{"formula": "orthorhombic Ca2MnO3", "sg": "#70", "xc": "hybrid DFT (HSE06)", "unit cell volume [Å³]": 1225, "number of formula units Z": 16}